- intermetallic CsAuZn (P4/nmm, No. 129): r2SCAN density 7.14 g/cm³, cohesive energy 2.10 eV/atom, states at Fermi level 0.34 per eV per atom
- KLuO$_{4}$RbY (Pmma, No. 51): r2SCAN density 5.82 g/cm³, energy above competing phases 8 meV/atom, cohesive energy 5.65 eV/atom
- BNi$_{3}$Si$_{2}$Ti$_{3}$ (P-62m, No. 189): r2SCAN density 5.90 g/cm³, energy above competing phases 126 meV/atom, cohesive energy 5.55 eV/atom, states at Fermi level 0.35 per eV per atom
- intermetallic NbNi$_{6}$Al (P6$_{3}$/mmc, No. 194): r2SCAN density 8.51 g/cm³, energy above competing phases 61 meV/atom, cohesive energy 5.05 eV/atom, states at Fermi level 0.16 per eV per atom